| Compound | Symmetry | Case | Theory | Remark | Result |
|---|---|---|---|---|---|
| anatase titanium dioxide | - | F at the O position, at the chemical potential limit most favorable to the defect | r²SCAN with HSE06 band edges | further charges may be stable | energy of formation for net charge +1 with the electron chemical potential at the VBM -3.47 eV; energy of formation for net charge 0 with the electron chemical potential at the VBM 0.17 eV |
| ordered Mg0.25Zn0.75Se | P-43m | Se vacancy, at the chemical potential limit most favorable to the defect | r²SCAN with HSE06 band edges | - | energy of formation for net charge +2 with the electron chemical potential at the VBM -0.76 eV; energy of formation for net charge +1 with the electron chemical potential at the VBM 1.07 eV; energy of formation for net charge 0 with the electron chemical potential at the VBM 2.28 eV; energy of formation for net charge -1 with the electron chemical potential at the VBM 4.91 eV; energy of formation for net charge -2 with the electron chemical potential at the VBM 7.59 eV |
| strontium orthogermanate | Fddd | F at the O position, at the chemical potential limit most favorable to the defect | r²SCAN with HSE06 band edges | - | energy of formation for net charge +1 with the electron chemical potential at the VBM -1.92 eV; energy of formation for net charge 0 with the electron chemical potential at the VBM 2.08 eV; energy of formation for net charge -1 with the electron chemical potential at the VBM 5.56 eV |
| monocalcium aluminate | P21/m | F at the O position, crystallographic site 2e at (0.04, 0.25, 0.7), synthesis conditions most favoring the defect | r²SCAN with HSE06 band edges | - | energy of formation for net charge +1 with the electron chemical potential at the VBM -3.26 eV; energy of formation for net charge -1 with the electron chemical potential at the VBM 7.98 eV; energy of formation for net charge -2 with the electron chemical potential at the VBM 14.91 eV |
| Y(CN2)F | P21/m | Y self-interstitial, equilibrated with the crystal's decomposition phases | r²SCAN with HSE06 band edges | - | energy of formation for net charge +3 with the electron chemical potential at the VBM -3.02 eV; energy of formation for net charge +2 with the electron chemical potential at the VBM -0.20 eV; energy of formation for net charge +1 with the electron chemical potential at the VBM 1.99 eV; energy of formation for net charge 0 with the electron chemical potential at the VBM 5.44 eV |
| K2Cd(SeO3)2 | R-3m | H interstitial, at the chemical potential limit most favorable to the defect | r²SCAN with HSE06 band edges | further charges may be stable | energy of formation for net charge +1 with the electron chemical potential at the VBM -1.40 eV; energy of formation for net charge 0 with the electron chemical potential at the VBM 2.04 eV; energy of formation for net charge -1 with the electron chemical potential at the VBM 5.35 eV |
| delta′-strontium metasilicate | - | P at the Si position, crystallographic site 4e at (0.45, 0.65, 0.12), synthesis conditions most favoring the defect | r²SCAN with HSE06 band edges | - | energy of formation for net charge +1 with the electron chemical potential at the VBM -2.86 eV; energy of formation for net charge 0 with the electron chemical potential at the VBM 2.79 eV; energy of formation for net charge -1 with the electron chemical potential at the VBM 6.67 eV |
| Ca6GaN5 | P63/mcm | Mg at the Ga position, at the chemical potential limit most favorable to the defect | r²SCAN with HSE06 band edges | further charges may be stable | energy of formation for net charge 0 with the electron chemical potential at the VBM 1.81 eV; energy of formation for net charge -1 with the electron chemical potential at the VBM 2.44 eV |
| KBOF2 | P21/c | O vacancy, crystallographic site 4e at (0.14, 0.24, 0.63), synthesis conditions most favoring the defect | r²SCAN with HSE06 band edges | further charges may be stable | energy of formation for net charge +2 with the electron chemical potential at the VBM -5.05 eV; energy of formation for net charge +1 with the electron chemical potential at the VBM -1.65 eV; energy of formation for net charge 0 with the electron chemical potential at the VBM 1.44 eV |
| Sb2S3 | C2/m | Te on Sb's site, site 4i at 0.01 0 0.29, in the growth that favours it most | r²SCAN+rVV10 with HSE06 band edges | - | energy of formation for net charge +1 with the electron chemical potential at the VBM -0.14 eV; energy of formation for net charge -1 with the electron chemical potential at the VBM 1.86 eV; energy of formation for net charge -2 with the electron chemical potential at the VBM 3.23 eV; energy of formation for net charge -3 with the electron chemical potential at the VBM 4.35 eV |
| HfZrO4 | P21 | Na on Zr's site, in the growth that favours it most | r²SCAN with HSE06 band edges | - | energy of formation for net charge -1 with the electron chemical potential at the VBM 5.91 eV; energy of formation for net charge -2 with the electron chemical potential at the VBM 7.21 eV; energy of formation for net charge -3 with the electron chemical potential at the VBM 8.61 eV |
| K3Ag3As2 | R-3m | K vacancy, at (0, 0, 0) on Wyckoff site 3a, growth optimized to form this defect | r²SCAN+rVV10 with HSE06 band edges | - | energy of formation for net charge 0 with the electron chemical potential at the VBM 1.44 eV; energy of formation for net charge -1 with the electron chemical potential at the VBM 1.52 eV |
| MgCdGe2As4 | I-4 | Ge vacancy, Wyckoff 2d, x = 0, y = 0.5, z = 0.75, most favourable chemical potentials for this defect | r²SCAN+rVV10 with HSE06 band edges | further charges may be stable | energy of formation for net charge -4 with the electron chemical potential at the VBM 6.58 eV |
| Mg2Pt3O8 | C2/m | Al at the Mg position, equilibrated with the crystal's decomposition phases | r²SCAN with HSE06 band edges | - | energy of formation for net charge +1 with the electron chemical potential at the VBM 0.44 eV; energy of formation for net charge 0 with the electron chemical potential at the VBM 2.34 eV; energy of formation for net charge -1 with the electron chemical potential at the VBM 4.68 eV |
| barium magnesium disilicate | C2/c | Al at the Si position, at the chemical potential limit most favorable to the defect | r²SCAN with HSE06 band edges | further charges may be stable | energy of formation for net charge +1 with the electron chemical potential at the VBM 1.77 eV; energy of formation for net charge 0 with the electron chemical potential at the VBM 1.60 eV; energy of formation for net charge -1 with the electron chemical potential at the VBM 3.46 eV |
| strontium stannate | Cmcm | O vacancy, 4c site at fractional coordinates (0, 0.93, 0.25), growth optimized for forming this defect | r²SCAN with HSE06 band edges | - | energy of formation for net charge +2 with the electron chemical potential at the VBM -3.91 eV; energy of formation for net charge +1 with the electron chemical potential at the VBM -1.16 eV; energy of formation for net charge 0 with the electron chemical potential at the VBM 1.72 eV; energy of formation for net charge -1 with the electron chemical potential at the VBM 5.91 eV; energy of formation for net charge -2 with the electron chemical potential at the VBM 10.16 eV |